Calculated properties

Compound; Symmetry; System; Method; Result
Y2Pt5B; Cm; -; DFT (r2SCAN); "modulus of elasticity in shear 43.3 GPa; E-modulus 119 GPa; ν 0.37; mass density 13.3 g/cm3; bulk modulus B 151 GPa; A^U 0.68"
RaFe2S3; Amm2, no. 38; -; hybrid DFT (HSE06); "computed smallest direct gap 2.16 eV; computed band gap with SOC 2.15 eV"
C18H48GeSi4; R3, no. 146; -; r2SCAN+rVV10; "bandgap pressure coefficient α_P 150 meV/GPa; computed volume deformation potential of the band gap a_V -1.53 eV; computed V(∂E_g^dir/∂V) -1.79 eV; bulk modulus B 10.2 GPa"
BaPtCu2; R3m, no. 160; -; DFT (r2SCAN); "CIE L* 74; CIELAB a* -1; CIE b* -1; chroma (C*_ab) 2"
Ba2MgSeO6; Fm-3m, no. 225; -; r2SCAN with spin–orbit coupling; intrinsic carrier concentration n_i at T = 900 K 1.5e+16 cm^-3
TiPd4Pt; Cmmm, no. 65; -; DFT (r2SCAN); B_0 200 GPa
Sc6MgCo2; Immm, no. 71; -; DFT (r2SCAN); "elastic stiffness C44 29.8 GPa; elastic stiffness C55 23.1 GPa; elastic stiffness C66 38.8 GPa"
V2Se9; C2/c, no. 15; -; r2SCAN+rVV10; "mean V on-site force constant 248 N/m; mean Se on-site force constant 130 N/m"
SrCa3Cu2O6; Cm, no. 8; -; r2SCAN and HSE06; "electronic part of the relative permittivity (ε_el) 4.18; ionic dielectric constant ε_ion 8.74; index of refraction 2.04; birefringence δ 0.310; optical reflectivity at photon energies below E_g 0.118; electronic part of the polarisability (α_el) 19.1 Å³ per formula unit"
RhSbS4; C2/m, no. 12; negative charge carriers (e⁻); HSE06 with spin–orbit coupling; "maximum power factor divided by relaxation time at 300 K 11 ×10¹⁰ W/(m K² s); maximum power factor divided by relaxation time at 600 K 22 ×10¹⁰ W/(m K² s); maximum power factor divided by relaxation time at 900 K 32 ×10¹⁰ W/(m K² s)"
Li3CoMnO5; C2/m, no. 12; -; hybrid DFT (HSE06); maximum magnitude of the atomic-sphere moment μ(Mn) 2.62 μ_B
rock-salt manganese(II) oxide; Fm-3m, no. 225; (100) surface; DFT (r2SCAN); surface ionization energy 3.88 eV
TbHP4O12; P21/c, no. 14; -; DFT (r2SCAN); CBM effective mass 0.56 m₀
CsAg2InCl6; R3, no. 146; -; r2SCAN+rVV10; "mean Bader atomic volume of cesium 36.7 Å3; mean Bader atomic volume of silver 20.3 Å3; mean Bader atomic volume of indium 14.1 Å3; mean Bader atomic volume of chlorine 29.1 Å3"
yttrium scandate; P63cm, no. 185; at 300 K; DFT (r2SCAN); "cutoff frequency for 50% of the phonon heat transport in 100 nm grains 96 cm^-1; cutoff frequency for 90% of the phonon heat transport in 100 nm grains 239 cm^-1"
Ru2PdGa3; P4/mmm, no. 123; -; DFT (r2SCAN); "reflectivity (450 nm) 45 %; reflectivity (550 nm) 43 %; reflectivity (633 nm) 40 %; reflectivity (650 nm) 39 %"